Calculated properties

| Crystal | Symmetry | Method | Result |
|---|---|---|---|
| Pt₂FeTa | P4/mmm, no. 123 | DFT-r2SCAN | mean net atomic charge of Ta from Bader analysis 1.55 e; mean net atomic charge of Fe from Bader analysis 0.38 e; mean net atomic charge of Pt from Bader analysis -0.96 e |
| Zr₆CsCI₁₄ | Cmce, no. 64 | r²SCAN+rVV10 | mean net atomic charge of Cs from Bader analysis 0.84 e; mean net atomic charge of Zr from Bader analysis 1.67 e; mean net atomic charge of C from Bader analysis -2.49 e; mean net atomic charge of I from Bader analysis -0.60 e |
| MoAgRbO₄ | P2₁/m, no. 11 | DFT-r2SCAN | mean net atomic charge of Rb from Bader analysis 0.90 e; mean net atomic charge of Ag from Bader analysis 0.70 e; mean net atomic charge of Mo from Bader analysis 2.66 e; mean net atomic charge of O from Bader analysis -1.06 e |
| Al₃Ti₂Sc | Imma, no. 74 | DFT-r2SCAN | mean net atomic charge of Sc from Bader analysis 1.21 e; mean net atomic charge of Ti from Bader analysis 0.77 e; mean net atomic charge of Al from Bader analysis -0.92 e |
| AuPd₃P₈ | R3̄, no. 148 | DFT-r2SCAN | mean net atomic charge of Pd from Bader analysis 0.03 e; mean net atomic charge of Au from Bader analysis -0.11 e; mean net atomic charge of P from Bader analysis 0.00 e |
| full-Heusler SnTiCo₂ | - | DFT-r2SCAN | mean net atomic charge of Co from Bader analysis -0.64 e; mean net atomic charge of Ti from Bader analysis 1.35 e; mean net atomic charge of Sn from Bader analysis -0.07 e |
| PdTiSb | F4̄3m, no. 216 | DFT-r2SCAN | mean net atomic charge of Ti from Bader analysis 1.41 e; mean net atomic charge of Pd from Bader analysis -1.09 e; mean net atomic charge of Sb from Bader analysis -0.32 e |
| Sn₃ZnLa₅ | P6₃/mcm, no. 193 | DFT-r2SCAN | mean net atomic charge of La from Bader analysis 1.22 e; mean net atomic charge of Zn from Bader analysis -0.70 e; mean net atomic charge of Sn from Bader analysis -1.80 e |
| RuCrVNb | P4mm, no. 99 | DFT-r2SCAN | mean net atomic charge of Nb from Bader analysis 0.74 e; mean net atomic charge of V from Bader analysis 0.79 e; mean net atomic charge of Cr from Bader analysis -0.30 e; mean net atomic charge of Ru from Bader analysis -1.23 e |
| SnInSe | I4/mmm, no. 139 | r²SCAN+rVV10 | mean net atomic charge of In from Bader analysis 0.81 e; mean net atomic charge of Sn from Bader analysis 0.12 e; mean net atomic charge of Se from Bader analysis -0.92 e |
| M-YTaO4 | C2/c | DFT-r2SCAN | mean net atomic charge of Y from Bader analysis 2.31 e; mean net atomic charge of Ta from Bader analysis 2.95 e; mean net atomic charge of O from Bader analysis -1.32 e |
| WTa₂ | P3̄m1, no. 164 | DFT-r2SCAN | mean net atomic charge of Ta from Bader analysis 0.38 e; mean net atomic charge of W from Bader analysis -0.76 e |